Computed values

Q: What does r²SCAN+U give for CuMnRuO6 (space group No. 163)?
A: The Cu local moment is -0.76 μB, the Mn local moment is 2.58 μB and the Ru local moment is 1.18 μB.

Q: What does r2SCAN give for NiRh4Zn2Ge (space group P4/mmm)?
A: The Ni local moment is 1.19 μB and the Rh local moment is 0.33 μB.

Q: What does r2SCAN give for BaCu(PO4)F (space group No. 19)?
A: The Cu local moment is 0.73 μB and the F local moment is 0.06 μB.

Q: What does r2SCAN give for K2Cr2US6 (space group C2/m)?
A: The Cr local moment is 2.84 μB and the U local moment is 1.89 μB.

Task: estimate the r2SCAN result for Fe4Co (space group I4/m).
Answer: Fe local moment 2.82 μB and Co local moment 1.92 μB

Task: estimate the r2SCAN result for La5Ni2Cu (space group No. 140).
Answer: Ni local moment 0.10 μB and Cu local moment 0.04 μB

Task: estimate the r2SCAN result for ZrCrAl6 (space group No. 123).
Answer: Cr local moment 2.83 μB

Task: estimate the r²SCAN+U result for Li2NiCoF6 (space group No. 146).
Answer: Ni local moment -1.74 μB and Co local moment 2.63 μB

Task: estimate the r2SCAN result for Cs2NbF6 (space group C2/m).
Answer: Nb local moment 0.47 μB

Task: estimate the r2SCAN result for Na2SrPaF8 (space group I-4m2).
Answer: Pa local moment 0.83 μB

Task: estimate the r2SCAN result for Ni2Rh4IrPt (space group No. 123).
Answer: Rh local moment 0.41 μB, Ir local moment 0.32 μB and Pt local moment 0.26 μB

Task: estimate the r2SCAN result for V6Cr5Co (space group No. 71).
Answer: Co local moment 1.12 μB

Q: What does r²SCAN+U give for Ag6NiF8 (space group No. 148)?
A: The Ni local moment is 1.73 μB.

Task: estimate the r2SCAN result for Ta5Mn6Al (space group No. 71).
Answer: Al local moment -0.03 μB

Q: What does r2SCAN give for RbLiPa2S5 (space group No. 140)?
A: The Pa local moment is 0.81 μB.

Task: estimate the r2SCAN result for SrCuCrS3 (space group No. 63).
Answer: Cr local moment 2.90 μB

Task: estimate the r2SCAN result for GdPt (space group No. 62).
Answer: Gd local moment 7.08 μB and Pt local moment -0.05 μB

Task: estimate the r2SCAN result for Ba8InAl2 (space group No. 71).
Answer: In local moment -0.04 μB and Al local moment -0.07 μB

Task: estimate the r2SCAN result for CrFeRh2 (space group I-4m2).
Answer: Cr local moment -3.04 μB and Fe local moment 3.20 μB

Q: What does r²SCAN+rVV10 give for CsNpSeS (space group No. 164)?
A: The Se local moment is -0.04 μB and the S local moment is -0.04 μB.

Task: estimate the r2SCAN result for ZrFeAs (space group No. 139).
Answer: Zr local moment -0.10 μB and Fe local moment 2.69 μB

Q: What does r2SCAN give for Nb2VSi2 (space group No. 127)?
A: The Nb local moment is -0.10 μB and the V local moment is 1.07 μB.

Q: What does r²SCAN+U give for TiVMo2O6 (space group No. 146)?
A: The V local moment is -2.03 μB.

Task: estimate the r2SCAN result for NbFeSn (space group F-43m).
Answer: Nb local moment -0.55 μB and Fe local moment 1.79 μB

Q: What does r2SCAN give for Ti3MnCo2 (space group No. 123)?
A: The Mn local moment is 0.14 μB and the Co local moment is 1.25 μB.

Q: What does r2SCAN give for Ba3Rh2HfO9 (space group No. 164)?
A: The Rh local moment is 0.49 μB.

Task: estimate the r²SCAN+U result for NiCr3(SO4)6 (space group No. 146).
Answer: Ni local moment -1.75 μB

Q: What does r²SCAN+rVV10 give for C26H24Br2CoN4O8 (space group No. 2)?
A: The Co local moment is 2.59 μB.

Q: What does r2SCAN give for La3ScGe2 (space group No. 71)?
A: The Sc local moment is 0.39 μB and the Ge local moment is -0.06 μB.

Task: estimate the r2SCAN result for CaRhSbO6 (space group P-31c).
Answer: Rh local moment 0.85 μB

Task: estimate the r2SCAN result for Sc2Ni15Ir2 (space group No. 166).
Answer: Sc local moment -0.13 μB and Ir local moment 0.54 μB

Task: estimate the r2SCAN result for CaY (space group No. 166).
Answer: Y local moment 0.35 μB